Simulation summary

## Ag<sub>7</sub>Ca<sub>3</sub>Ga<sub>2</sub> (space group R-3m, no. 166)
r²SCAN results
bulk modulus: 67 GPa

## Cu<sub>2</sub>Ge<sub>2</sub>HfSc (space group P3m1, no. 156)
r²SCAN results
bulk modulus: 125 GPa

## CoMg<sub>3</sub>O<sub>4</sub> (space group Cmmm, no. 65)
MACE-MPA-0 (machine-learned potential) results
bulk modulus: 144 GPa

## ordered In<sub>0.8</sub>Ga<sub>0.2</sub>N (space group P2<sub>1</sub>, no. 4)
r²SCAN results
bulk modulus: 150 GPa

## CaCu<sub>2</sub>Ga<sub>4</sub>Pd (space group R-3m, no. 166)
r²SCAN results
bulk modulus: 79 GPa

## Mg<sub>6</sub>S<sub>3</sub>SeTe<sub>2</sub> (space group Cm, no. 8)
PET-OMat-S (machine-learned potential) results
bulk modulus: 43 GPa

## F<sub>6</sub>K<sub>2</sub>Zr (space group C2/c, no. 15)
r²SCAN results
bulk modulus: 47 GPa

## Nb<sub>14</sub>VW (space group P4/mmm, no. 123)
r²SCAN results
bulk modulus: 177 GPa

## Au<sub>3</sub>C<sub>6</sub>LiNa<sub>2</sub> (space group R32, no. 155)
PET-OMat-S+D3(BJ) (machine-learned potential) results
bulk modulus: 40 GPa

## Sc2CuSe (space group Cmcm)
r2SCAN+rVV10 results
bulk modulus: 92 GPa

## CuIrZn<sub>6</sub> (space group Pmm2, no. 25)
r²SCAN results
bulk modulus: 134 GPa

## Cl<sub>2</sub>Cu<sub>2</sub>O<sub>6</sub>PbTe<sub>2</sub> (space group P2<sub>1</sub>, no. 4)
r²SCAN results
bulk modulus: 47 GPa

## YScTi2Ge2 (space group P4mm)
r²SCAN results
bulk modulus: 96 GPa

## N<sub>2</sub>PtSe<sub>2</sub> (space group C2/m, no. 12)
r2SCAN+rVV10 results
bulk modulus: 22 GPa

## hexagonal GeSb<sub>4</sub>Te<sub>7</sub>
r2SCAN+rVV10 results
bulk modulus: 34 GPa

## Cs3PtH5 (space group P4/mbm)
r²SCAN results
bulk modulus: 14 GPa